{"formula": "K2Mg(CO3)2 (potassium magnesium carbonate)", "sg": "#166", "xc": "r2SCAN meta-GGA", "electron effective mass [m_e]": 1.20}
{"formula": "(110)-oriented CoCuF4 surface", "sg": "#65", "case": "outermost layer a half layer of Cu, subsurface F, from the bulk band edges", "xc": "HSE06 hybrid DFT", "surface electron affinity [eV]": 4.56}
{"formula": "In5Ce2Cl12", "sg": "#12", "xc": "r2SCAN+U", "ΔE_hull [meV per atom]": 53, "mass per unit volume [g/cm^3]": 3.82}
{"formula": "Li2IrAl", "sg": "#139", "xc": "LAK", "remark": "doubtful: it includes the strain energy of another functional's geometry", "ΔH_f [eV per atom]": -0.38}